| formula | symmetry | theory | remark | result |
|---|---|---|---|---|
| Cd4STeSe2 | Pc | Stillinger-Weber (force field) | - | conventional cell volume 454.2 Å³; number of formula units Z 2; volume per atom 28.39 Å³ |
| KBe2BO3H2 | R32 | SevenNet-l3i5 (machine-learned potential) | doubtful: it relaxed to a cell whose proportions differ from the given one's by over 8% | conventional cell volume (hexagonal axes, 27 atoms) 332.0 Å³ |
| BaSrF2I2 | Imma | GGA-PBE | - | conventional cell volume 749.9 Å³; number of formula units Z 4 |
| HfZr4C4P | I4/mmm | r²SCAN | - | conventional cell volume 281.6 Å³; number of atoms in the cell 20 |
| CaLaFeAs4 | Fmm2 | r²SCAN | - | conventional cell volume (56 atoms) 1305 Å³ |
| Hf3Ni2Ge3 | Cmcm | r²SCAN | - | conventional cell volume (Z = 4) 508.2 Å³; volume per atom 15.88 Å³ |
| TiNF | F-43m | WC | - | conventional cell volume 116.7 Å³; number of formula units Z 4; volume per atom 9.722 Å³ |
| Cs2MnI4 | Pnma | r2SCAN+U+rVV10 | - | conventional cell volume 1306 Å³; number of atoms in the cell 28; volume per atom 46.65 Å³ |
| NdNiRuAsP | P4/nmm | r²SCAN | - | conventional cell volume (Z = 2) 164.1 Å³ |
| HgZrN2 | R-3m | vdW-DF-cx | - | conventional cell volume (hexagonal axes) 160.2 Å³; number of atoms in the cell 12; volume per atom 13.35 Å³ |
| Lu5Ge3 | P6_3/mcm | B3LYP | - | conventional cell volume 380.6 Å³; number of formula units Z 2 |
| TiW2Se2S4 | P3m1 | r2SCAN+rVV10 | - | conventional cell volume (9 atoms) 178.5 Å³ |
| SrZn5 | P6/mmm | r²SCAN | - | conventional cell volume 109.0 Å³; number of atoms in the cell 6 |
| MgSnSe2 | P4/mmm | revTPSS | - | conventional cell volume (4 atoms) 96.41 Å³ |
| WC-type ZrSe | P-6m2 | r²SCAN | - | conventional cell volume 40.25 Å³; number of formula units Z 1; volume per atom 20.13 Å³ |
| Y3Li2Ag | P4/mmm | PET-MAD-S 1.6 (machine-learned potential) | - | conventional cell volume 149.2 Å³; number of atoms in the cell 6 |
| BaGaGeH | P3m1 | GGA-PBEsol | - | conventional cell volume (4 atoms) 82.87 Å³ |
| Ti5Ir6Al | Immm | HSE12 | - | conventional cell volume 346.8 Å³; number of formula units Z 2 |
| K3BiO3 | P213 | r2SCAN+rVV10 | - | conventional cell volume 566.4 Å³; number of formula units Z 4 |
| CsFeSnF6 | F-43m | r2SCAN+U | - | conventional cell volume (Z = 4) 663.8 Å³ |
| VCo3 | Pm-3m | r²SCAN | - | conventional cell volume (Z = 1) 42.00 Å³ |
| Rb5AgAs2 | R-3m | GGA-PBEsol | - | conventional cell volume (hexagonal axes, 24 atoms) 846.4 Å³; volume per atom 35.27 Å³ |
| ScInO3 | R3c | GGA-PBE | - | conventional cell volume (hexagonal axes) 377.2 Å³; number of formula units Z 6; volume per atom 12.57 Å³ |
| NaMgPS4 | I-4 | r²SCAN | - | conventional cell volume (Z = 2) 310.7 Å³; volume per atom 22.19 Å³ |
| PbCd2SeTe2 | Cm | GGA-PBEsol | - | conventional cell volume 821.1 Å³; number of formula units Z 4; volume per atom 34.21 Å³ |
| IrNi6Au | P4/mmm | r²SCAN | - | conventional cell volume (Z = 1) 95.88 Å³ |
| HgCuBrI | P3m1 | GGA-PBEsol | - | conventional cell volume (4 atoms) 122.9 Å³ |
| Al5As3S3 | Cm | r²SCAN | - | conventional cell volume 495.0 Å³; number of formula units Z 2 |
| Co2PdNi | P-6m2 | PET-OMat-S (machine-learned potential) | - | conventional cell volume 97.08 Å³; number of formula units Z 2 |
| Pb2ZrSnO6 | P4/mmm | GGA-PBEsol | - | conventional cell volume (Z = 1) 138.8 Å³ |
| Pt2Si | Fm-3m | MACE-MPA-0 (machine-learned potential) | - | conventional cell volume (Z = 4) 187.3 Å³; volume per atom 15.61 Å³ |
| Pt3Cu7 | Cm | r²SCAN | - | conventional cell volume 255.5 Å³; number of formula units Z 2 |